Computed values

Q: What does PET-OMAD-S (machine-learned potential) give for MgGeO2 [R-3m]?
A: The unit cell volume (hexagonal axes) is 134.6 Å³, the number of formula units Z is 3 and the volume per atom is 11.22 Å³.

Task: estimate the PBE result for TiSi2O6 [C2].
Answer: volume of the unit cell 276.7 Å³, number of formula units Z 2 and volume per atom 15.37 Å³

Q: What does PBEsol give for La2BiAlO6 [P4/mmm]?
A: The unit cell volume (Z = 1) is 137.6 Å³.

Task: estimate the r²SCAN result for Th2Ni7 [R-3m].
Answer: volume of the conventional unit cell (hexagonal axes, Z = 6) 780.3 Å³ and volume per atom 14.45 Å³

Q: What does r2SCAN+U+rVV10 give for MnSnVO6 [P42nm]?
A: The unit cell volume (18 atoms) is 185.6 Å³ and the volume per atom is 10.31 Å³.

Q: What does r2SCAN+U give for Ni7SnGe12O32 [Cm]?
A: The unit-cell volume (104 atoms) is 1098 Å³.

Q: What does r²SCAN give for Ta14Nb8HgBi4 [P4/mmm]?
A: The cell volume V is 572.7 Å³ and the number of atoms in the cell is 27.

Q: What does OFR2 give for YAlB [Cmcm]?
A: The cell volume (12 atoms) is 208.6 Å³ and the volume per atom is 17.38 Å³.

Task: estimate the PBEsol result for Ni2GaSi [P4/mmm].
Answer: volume of the conventional unit cell (4 atoms) 45.66 Å³

Task: estimate the r²SCAN result for SnSb [I4mm].
Answer: unit cell volume 121.6 Å³, number of atoms in the cell 4 and volume per atom 30.39 Å³

Q: What does r²SCAN give for LiCa7Mg16F48 [C2]?
A: The cell volume V is 1853 Å³ and the number of formula units Z is 2.

Q: What does PBEsol+U give for K2NiF4-type Ca2SiO4 [I4/mmm]?
A: The volume of the conventional unit cell (Z = 2) is 147.2 Å³.

Q: What does r²SCAN give for Zr3Ga7 [C2/m]?
A: The cell volume V (Z = 2) is 349.4 Å³ and the volume per atom is 17.47 Å³.

Task: estimate the r2SCAN+U result for RbVMoCl6 [P3m1].
Answer: volume of the conventional unit cell (Z = 1) 269.8 Å³

Task: estimate the LDA result for BeMgO2 [I-42d].
Answer: cell volume 139.8 Å³ and number of formula units Z 4

Q: What does r2SCAN+rVV10 give for LaAlN [P4/nmm]?
A: The unit-cell volume is 108.4 Å³ and the number of formula units Z is 2.

Q: What does r²SCAN give for Cu2B2Se3S [C2]?
A: The cell volume V is 258.1 Å³ and the number of atoms in the cell is 16.

Q: What does rVV10 give for Sn5SiAs6 [Cm]?
A: The volume of the conventional unit cell (24 atoms) is 680.3 Å³.

Task: estimate the r²SCAN result for RuSeS [Pmn21].
Answer: unit-cell volume (Z = 2) 101.3 Å³

Q: What does r²SCAN give for BaMn2N2 [Immm]?
A: The volume of the conventional unit cell (Z = 2) is 161.9 Å³.

Q: What does SCAN give for rock-salt HfN [Fm-3m]?
A: The volume of the unit cell (Z = 4) is 90.92 Å³.

Q: What does rVV10 give for Sr2Ca2IBr7 [Cm]?
A: The cell volume is 856.4 Å³ and the number of formula units Z is 2.

Q: What does SevenNet-l3i5 (machine-learned potential) give for Cu2AlInO4 [P2/m]?
A: The unit-cell volume is 97.09 Å³, the number of atoms in the cell is 8 and the volume per atom is 12.14 Å³.

Task: estimate the r²SCAN result for Cu3TaTe4 [P-43m].
Answer: unit cell volume 211.9 Å³, number of atoms in the cell 8 and volume per atom 26.49 Å³